Simulation summary

According to r2SCAN, MnAlGe (manganese aluminum germanide) [Imm2, #44] has a volume of the conventional unit cell (Z = 2) of 85.26 Å³ and a volume per atom of 14.21 Å³.
At the r²SCAN+rVV10 level, BaMn$_2$OTe$_2$ [Imm2, #44] shows a unit cell volume of 330.4 Å³, a number of atoms in the cell of 12 and a volume per atom of 27.53 Å³.
According to PBE, TaMo3C4 [Cmmm] has a unit cell volume of 170.1 Å³ and a number of formula units Z of 2.
According to SevenNet-l3i5 (machine-learned potential), SnGeSi$_2$O$_8$ [P2/m, #10] has a unit-cell volume of 113.3 Å³, a number of formula units Z of 1 and a volume per atom of 9.444 Å³.
At the HSE06 level, MgCd$_4$SeTe$_4$ [Cm, #8] shows a unit-cell volume of 673.1 Å³ and a number of formula units Z of 2.
According to r²SCAN+U, Li$_7$V$_2$O$_6$F$_3$ [Cmcm, #63] has a unit cell volume of 704.2 Å³, a number of atoms in the cell of 72 and a volume per atom of 9.780 Å³.
According to vdW-DF-cx, Ge$_2$As$_2$Se$_5$ [P$\bar{3}$m1, #164] has a unit cell volume of 199.6 Å³, a number of atoms in the cell of 9 and a volume per atom of 22.18 Å³.
According to r2SCAN, WRuPtPd intermetallic [Pmmm, #47] has a unit cell volume of 58.74 Å³ and a number of formula units Z of 1.
At the r²SCAN+rVV10 level, RbHgBrCl$_2$ [Cmcm, #63] shows a unit-cell volume of 623.4 Å³ and a number of atoms in the cell of 20.
According to r2SCAN, C [Ia-3] has a cell volume V (16 atoms) of 89.47 Å³.
At the r2SCAN level, Ti$_3$GaC (titanium gallium carbide) [Cmcm, #63] shows a volume of the conventional unit cell (Z = 4) of 281.0 Å³.
According to r2SCAN, Rb2BaP4O12 [I-4] has a cell volume of 635.7 Å³ and a number of atoms in the cell of 38.
According to r²SCAN+rVV10, Sr2Y4Sb3N2 [I4/mmm] has a unit cell volume (22 atoms) of 570.9 Å³ and a volume per atom of 25.95 Å³.
According to r2SCAN, Ni12Cu2Al13Ge2 [P-3m1] has a conventional cell volume of 357.0 Å³ and a number of formula units Z of 1.
At the r2SCAN level, CsRb$_2$LaF$_6$ (cesium rubidium lanthanum fluoride) [C2/m, #12] shows a volume of the conventional unit cell of 485.0 Å³, a number of formula units Z of 2 and a volume per atom of 24.25 Å³.
According to GFN1-xTB (tight binding), B$_4$PAs$_2$Sb [Pmm2, #25] has a cell volume (Z = 1) of 108.6 Å³.